DFT results

N2NbTi in P4/mmm, no. 123 was studied in DFT (r2SCAN), where its photon-energy span of the optically clear window above the lowest-lying plasmon mode equals 0.00 eV, its hyperbolic bandwidth equals 0.00 eV, its chroma C* equals 12, its lightness L* equals 94, its a* (redness/greenness) equals -2 and its b* color value (+ yellow, − blue) equals 12.
Within DFT (r2SCAN), N5O2Sc7 in P-1, no. 2 is found to have a photon-energy span of the optically clear window above the lowest-lying plasmon mode of 1.15 eV, a hyperbolic bandwidth of 0.00 eV, a chroma C* of 51, a lightness L* of 30, an a* (redness/greenness) of 47 and a b* color value (+ yellow, − blue) of -18.